Computed values

At the r2SCAN+rVV10 level, chalcopyrite As2MgSn (T = 600 K) shows a median phonon MFP for thermal transport of 130 nm, a median vg of heat-carrying phonons of 2.2 km s⁻¹ and a median phonon scattering time for heat-carrying modes of 47 ps.